First-principles data

crystal	space group	case	functional	remark	result	experiment
CdSeO3	Pnma	-	DFT (r2SCAN)	-	maximum phonon wavenumber 797 cm⁻¹; highest long-wavelength LO phonon frequency ω_LO 797 cm⁻¹; mean vibrational frequency 325 cm⁻¹; Debye temperature from the mean phonon frequency 623 K; largest gap in the phonon spectrum 150 cm⁻¹; E_ZPE 60.4 meV per atom	-
GaIn3S2SeTe	Pm, monoclinic	(1+1) SL	DFT (PBEsol)	-	average bond length from Se to its 3 closest atoms 2.675 Å; average bond length from Te to its 3 closest atoms 2.712 Å	-
Li2Ti3O7	P21/m	holes	HSE06 + spin-orbit coupling	The holes are so heavy that they may hop rather than move in bands, which the calculation assumes	peak thermoelectric power factor per relaxation time at 300 K 11 ×10¹⁰ W/(m K² s)	-
CsCuNpSe3	Cmcm, orthorhombic	-	r²SCAN+rVV10	-	calculated minimum direct band gap 1.01 eV; bandgap calculated with spin–orbit coupling (SOC) 0.83 eV	-
CuPd6Sn2	P42/mnm, tetragonal	-	DFT (r2SCAN)	-	CIE 1976 lightness 80; a* (CIELAB colour) 2; colour coordinate b* 8; CIE 1976 a,b chroma 8	-
Ni(NH3)4(NO2)2	C2/m	-	r²SCAN+U+rVV10	-	spontaneous magnetization 0.13 T	-
Ti3SeCl7	P3	-	r²SCAN+U+rVV10	-	maximum phonon wavenumber 385 cm⁻¹; highest long-wavelength LO phonon frequency ω_LO 383 cm⁻¹; mean vibrational frequency 193 cm⁻¹; Debye temperature from the mean phonon frequency 370 K; E_ZPE 35.9 meV per atom	-
GaN4Sc2Y	Cm, monoclinic	-	DFT (r2SCAN)	-	average of the 6 shortest interatomic distances from the Ga site 2.265 Å	-
PtSc6Zn3	P21/m, monoclinic	-	DFT (r2SCAN)	-	intraband plasma frequency 1.54 eV; root-mean-square Fermi velocity 1.63 ×10⁵ m/s; ρ·λ 37.3 ×10⁻¹⁶ Ω m²; min. plasma freq. 1.36 eV; largest principal value of ω_p 1.67 eV; best-axis ρλ 31.2 ×10⁻¹⁶ Ω m²	-
Cu9GdMg2	P63/mmc, hexagonal	-	DFT (r2SCAN)	-	modulus of rigidity 46.4 GPa; Young modulus 122 GPa; negative ratio of transverse to axial strain 0.32; mass density 7.52 g/cm3; bulk modulus (K) 112 GPa; Ranganathan–Ostoja-Starzewski anisotropy index 0.03	-
Hf4WN4	I4/m	+1.2% biaxial strain in the (100) plane	DFT (PBEsol)	-	average DOS within approximately ±0.2 eV of the Fermi level 0.189 states/eV per atom; E(ε) − E(0) 5.815 meV per atom; average in-plane stress (σ_xx + σ_yy)/2 (tensile > 0) 6.429 GPa	-
Cl6NaPuSn	P-31c, trigonal	-	r²SCAN+U	-	size of the spin moment per plutonium atom with spin-orbit interaction included 4.56 μB; spin contribution to the total magnetic moment with SOC 4.85 μB per formula unit	-
ZnO	F-43m	temperature: 300	Boltzmann equation in PET-MAD, on a structure that the potential relaxed and DFT didn't	-	wave-like tunneling fraction of κ_L at 300 K from the Boltzmann transport equation with a machine learning potential 1.51 %; Γ_4ph/Γ_total of heat-carrying modes (300 K, BTE, ML potential) 14.9 %; mean free path above which phonons carry half of the heat at 300 K (Boltzmann transport, machine-learned potential) 144.1 nm; lattice contribution to the a-axis thermal conductivity at 300 K (MLFF + BTE) 65.69 W m-1 K-1; phononic thermal conductivity κ_ph parallel to the crystallographic b axis at 300 K from the BTE with a machine learning potential (MLP) 65.69 W m-1 K-1; c-axis κ_lat at 300 K from Boltzmann transport with a machine-learned force field 65.69 W m-1 K-1	ZnO (P63mc): thermal conductivity 54 W/(m K) (single crystal, along c, 300 K); ZnO (wurtzite, P63mc): thermal conductivity 60 W/(m K) (in the basal plane)
SbSnTe4	C2/m, monoclinic	-	r²SCAN+rVV10	-	unscreened Drude plasma energy 5.67 eV; smallest principal value of unscreened ħω_p 2.50 eV; lowest plasmon excitation energy 16.57 eV; plasmonic figure of merit −ε′/ε″ at 633 nm 0.25; solar absorptance α_s (opaque) 33 %	-
Ge0.3Te0.28Se0.42 glass	-	-	r²SCAN+rVV10	a learned potential made the glass; this method failed its lab check; its conductivities tend to be low	harmonic (Allen-Feldman) thermal conductivity at 600 K 0.132 W m-1 K-1	-
Cr4GeTe8	F-43m	(110) surface, ending in CrTe2 over Cr2GeTe4	r²SCAN+rVV10	-	magnetization integrated within the sphere around each topmost Cr atom 2.53 μB	-
PtScTaO6	P42nm	-	DFT (r2SCAN)	-	Ta–O nearest-neighbor distance 1.95 Å; Pt–O nearest-neighbor distance 2.00 Å; Sc–O nearest-neighbor distance 2.06 Å	-
Ga2In2Zn	R-3m, rhombohedral	-	DFT (r2SCAN)	-	400–700 nm absorption cross section per volume of a sphere in water in the small-particle limit 2.9 μm²/μm³; 700–1350 nm absorption cross section per volume of a sphere in water in the small-particle limit 0.83 μm²/μm³	-
Ba2BiInO6(111) surface	Fm-3m, cubic	top layer a half layer of Bi, then BaO3	DFT (r2SCAN)	-	half the trace of the surface stress tensor (tensile positive) 0.7 N/m	-
HRb2SbZn	P21/m, monoclinic	-	r²SCAN+rVV10	-	average Bader volume of Rb 31.9 Å³; average Bader volume of Zn 22.0 Å³; average Bader volume of Sb 54.7 Å³; average Bader volume of H 15.8 Å³	-
FeMn2Pb	F-43m, cubic	-	hybrid DFT (HSE06)	not the ground state	average DOS within approximately ±0.2 eV of the Fermi level 0.429 states/eV per atom; spin polarisation near the Fermi level -44.13 %; c11 -41.37 GPa; c12 47.70 GPa; c44 19.33 GPa; highest spin magnetic moment among all atomic sites 4.441 μB	-
MnCo2ZnC	P4/mmm	-	DFT (r2SCAN)	-	mean Bader effective charge Q_B of Mn 0.81 e; mean Bader effective charge Q_B of Co 0.27 e; mean Bader effective charge Q_B of Zn 0.02 e; mean Bader effective charge Q_B of C -1.37 e	-
Mg3Mn2HgTe6	P3m1	-	r²SCAN+rVV10	not the ground state	hole conductivity effective mass (directional harmonic mean) 0.354 m₀; highest spin magnetic moment among all atomic sites 4.584 μB	-
MoO3	Pna21	-	DFT (r2SCAN)	signs depend on the cell's orientation	ionic contribution to the electro-optic coefficient r33 31.1 pm/V; ionic contribution to the electro-optic coefficient r13 2.54 pm/V; ionic contribution to the electro-optic coefficient r23 -1.92 pm/V; ionic contribution to the electro-optic coefficient r42 0.00 pm/V; ionic contribution to the electro-optic coefficient r51 -0.09 pm/V	-
PrPtSn	P-62m	-	DFT (r2SCAN)	-	average Bader volume of Pr 20.1 Å³; average Bader volume of Pt 26.7 Å³; average Bader volume of Sn 23.3 Å³	-
AgNb3	Pm-3n, cubic	-	r²SCAN+rVV10	-	mass density 9.09 g/cm3; decomposition energy (negative if stable) 192 meV per atom; E_coh 5.68 eV per atom; total density of states (TDOS) at E_F 1.20 per eV per atom	-
AsF6K2Tl	P1, triclinic	-	DFT (r2SCAN)	-	ΔE_f -2.5 eV per atom	-
C17H18N2O3	P-1	-	r²SCAN+rVV10	-	electron DOS effective mass 6.1 m₀; effective density of states in the conduction band at 300 K 3.8e+20 per cm³; energy of the next conduction band above the lowest one 0.05 eV; hole effective mass m_h* 10 m₀; hole DOS effective mass 7.0 m₀; 300 K effective density of valence-band states N_V 4.7e+20 per cm³	-
Hf7O16Zr	P-1, triclinic	-	DFT (r2SCAN)	-	single-crystal elastic constant C44 126 GPa; single-crystal elastic constant C55 121 GPa; single-crystal elastic constant C66 107 GPa; single-crystal elastic constant C14 -0.7 GPa; single-crystal elastic constant C15 -32.2 GPa; single-crystal elastic constant C16 18.3 GPa	-
F6MoNaRb	P-31c, trigonal	-	r²SCAN+U shifted to the HSE06 gap	-	calculated onset energy in excess of the band gap E_g 3.27 eV; threshold energy for direct absorption of 10 per micrometer 5.87 eV; α at 589 nm (direct transitions only) 0.00 per μm; theoretical maximum power conversion efficiency of a 0.5 μm thick solar cell from direct absorption 0.4 %	-
GaIn8Mg6	R-3, rhombohedral	-	DFT (r2SCAN)	-	single-crystal elastic constant C11 60.8 GPa; single-crystal elastic constant C12 30.2 GPa; single-crystal elastic constant C13 31.9 GPa; single-crystal elastic constant C33 64.7 GPa; single-crystal elastic constant C44 10.8 GPa; single-crystal elastic constant C14 -1.1 GPa	-
Ca3Ga9In2	Immm, orthorhombic	-	DFT (r2SCAN)	-	N(E_F) 0.34 per eV per atom	-